| formula | space group | functional | result | experimental value |
|---|---|---|---|---|
| Cu2Si2O5 | P-1, No. 2 | r2SCAN | density 3.28 g/cm³; energy above competing phases 97 meV/atom; cohesive energy 5.57 eV/atom | - |
| ZnRbP3O9 | R3, No. 146 | r2SCAN | density 2.88 g/cm³; energy above competing phases 35 meV/atom; cohesive energy 4.99 eV/atom | - |
| CoMg3O4 | Pm-3m, No. 221 | r²SCAN+U | density 4.33 g/cm³; energy above competing phases -2 meV/atom | - |
| BaBr2 | P4/n, No. 85 | r²SCAN+rVV10 | density 4.61 g/cm³; energy above competing phases 20 meV/atom; cohesive energy 4.27 eV/atom | BaBr2 (Pnma): cohesive energy = 283.2 kcal/mol, or 4.094 eV per atom (298 K); BaBr2 (orthorhombic, Pnma): density = 4.781 g/cm³ (298 K) |